PtLi2Sb (space group F-43m, #216), antimony-121 Mössbauer spectra by DFT (r2SCAN) -> Sb IS vs. InSb 1.92 mm/s, Sb quadrupole coupling constant 0.00 mm/s
AlNi14Sb (space group P4/mmm, #123), antimony-121 Mössbauer spectra by DFT (r2SCAN) -> Sb IS vs. InSb 3.41 mm/s, Sb quadrupole coupling constant -1.02 mm/s, EFG Vzz (Sb) 2.33 ×10²¹ V/m², quadrupole asymmetry parameter for antimony 0.00